{"compound": "Cs3BaF5", "space_group": "Amm2", "method": "r2SCAN", "unit cell volume (Z = 2) [Å³]": 461.2, "volume per atom [Å³]": 25.62}
{"compound": "Rh₅InAl₄", "space_group": "P4/mmm, no. 123", "method": "r2SCAN", "cell volume V [Å³]": 138.7, "number of formula units Z": 1}